{"formula": "Ba3Rh4Ga4", "sg": "I-43m, #217", "xc": "r2SCAN meta-GGA", "average Bader volume of Ba [Å3]": 26.0, "average Bader volume of Rh [Å3]": 22.3, "average Bader volume of Ga [Å3]": 19.8}
{"formula": "C4H12Cl4N2Pt", "sg": "Cmce, #64", "xc": "r2SCAN+rVV10", "average Bader volume of N [Å3]": 10.4, "average Bader volume of H [Å3]": 5.1, "average Bader volume of Pt [Å3]": 21.9, "average Bader volume of C [Å3]": 7.8, "average Bader volume of Cl [Å3]": 30.4}
{"formula": "Mg4Cu2In5", "sg": "P2/m, #10", "xc": "r2SCAN meta-GGA", "average Bader volume of Mg [Å3]": 6.8, "average Bader volume of Cu [Å3]": 23.5, "average Bader volume of In [Å3]": 30.5}
{"formula": "C8H8N2O4S2", "sg": "P2_1/c, #14", "xc": "r2SCAN+rVV10", "average Bader volume of C [Å3]": 7.2, "average Bader volume of H [Å3]": 5.9, "average Bader volume of O [Å3]": 16.0, "average Bader volume of N [Å3]": 10.6, "average Bader volume of S [Å3]": 31.1}
{"formula": "La6Bi2Sb3Se", "sg": "C2/m, #12", "xc": "r2SCAN+rVV10", "average Bader volume of La [Å3]": 24.6, "average Bader volume of Bi [Å3]": 45.8, "average Bader volume of Sb [Å3]": 44.6, "average Bader volume of Se [Å3]": 37.5}
{"formula": "antiperovskite Gd3AlC", "xc": "r2SCAN meta-GGA", "average Bader volume of Gd [Å3]": 20.3, "average Bader volume of Al [Å3]": 42.2, "average Bader volume of C [Å3]": 17.6}
{"formula": "Ca2RhPtSn4", "sg": "Amm2, #38", "xc": "r2SCAN meta-GGA", "average Bader volume of Ca [Å3]": 14.2, "average Bader volume of Rh [Å3]": 23.2, "average Bader volume of Pt [Å3]": 26.6, "average Bader volume of Sn [Å3]": 25.7}
{"formula": "FePd3Cu2", "sg": "P4/mmm, #123", "xc": "r2SCAN meta-GGA", "average Bader volume of Fe [Å3]": 10.4, "average Bader volume of Pd [Å3]": 16.0, "average Bader volume of Cu [Å3]": 11.1}
{"formula": "CaAgTl", "sg": "P-6m2, #187", "xc": "r2SCAN meta-GGA", "average Bader volume of Ca [Å3]": 15.0, "average Bader volume of Ag [Å3]": 27.7, "average Bader volume of Tl [Å3]": 32.5}
{"formula": "Dy2Fe2Si2C", "sg": "C2/m, #12", "xc": "r2SCAN meta-GGA", "average Bader volume of Dy [Å3]": 15.7, "average Bader volume of Fe [Å3]": 13.3, "average Bader volume of Si [Å3]": 19.0, "average Bader volume of C [Å3]": 12.8}
{"formula": "Ga2S3", "sg": "Imm2, #44", "xc": "r2SCAN meta-GGA", "average Bader volume of Ga [Å3]": 12.6, "average Bader volume of S [Å3]": 28.2}
{"formula": "SbAsF8", "sg": "P2_1/m, #11", "xc": "r2SCAN+rVV10", "average Bader volume of Sb [Å3]": 8.3, "average Bader volume of As [Å3]": 13.7, "average Bader volume of F [Å3]": 15.7}